Simulation summary

compound	symmetry	system	method	neutral vacancy formation energy E_f for the highest-electronegativity element [eV]	change in net magnetic moment per vacancy [Bohr magnetons]
FeCo8	I4/mmm	neutral Co vacancy	r2SCAN	1.81	-1.58